DFT results

With r2SCAN+U, we obtain for NpSr₂Cs₂O₆ (#12) a mean Bader basin volume V_Bader of Cs of 34.4 Å^3, a mean Bader basin volume V_Bader of Sr of 17.7 Å^3, a mean Bader basin volume V_Bader of Np of 14.3 Å^3 and a mean Bader basin volume V_Bader of O of 17.5 Å^3.

With r2SCAN+rVV10, we obtain for As₁₀Te₃ (#166) a mean Bader basin volume V_Bader of As of 22.2 Å^3 and a mean Bader basin volume V_Bader of Te of 30.5 Å^3.

With DFT (r2SCAN), we obtain for ZnPdCaSi₂ (#119) a mean Bader basin volume V_Bader of Ca of 13.2 Å^3, a mean Bader basin volume V_Bader of Pd of 20.8 Å^3, a mean Bader basin volume V_Bader of Zn of 14.5 Å^3 and a mean Bader basin volume V_Bader of Si of 19.1 Å^3.

With DFT (r2SCAN), we obtain for Rh₃Mg₃Si₈ (#216) a mean Bader basin volume V_Bader of Mg of 7.2 Å^3, a mean Bader basin volume V_Bader of Rh of 21.9 Å^3 and a mean Bader basin volume V_Bader of Si of 16.8 Å^3.